| Formula | Symmetry | Method | Result |
|---|---|---|---|
| PdCu5 | R32 | EAM (force field) | unit-cell volume (hexagonal axes) 225.1 Å³; number of formula units Z 3; volume per atom 12.51 Å³ |
| CdSe | Cmcm | DFT (LDA) | unit-cell volume 189.9 Å³; number of formula units Z 4 |
| ordered Sr0.5Ca0.5NiH3 | Fm-3m | DFT-r2SCAN | unit-cell volume 367.2 Å³; number of atoms in the cell 40 |
| Hg3Mg3Se4Te2 | P3m1 | SG4 | unit-cell volume (Z = 1) 354.3 Å³ |
| UThB24 | P4/mmm | DFT-r2SCAN | unit-cell volume 213.5 Å³; number of atoms in the cell 26 |
| CuScOSe | Pmm2 | optB88-vdW | unit-cell volume 64.85 Å³; number of atoms in the cell 4; volume per atom 16.21 Å³ |
| LuTlTe2 | P6_3/mmc | CAM-B3LYP+SOC | unit-cell volume (Z = 2) 281.0 Å³ |
| Ge4S2Se5Te | P3m1 | BEEF-vdW | unit-cell volume 299.8 Å³; number of formula units Z 1 |